tetragonal HgCdMg2Te4 in I-4 (+1.5% biaxial strain in the (001) plane) was studied in HSE06, where its lattice strain Δd/d0 of the (001) planes equals -1.968 %.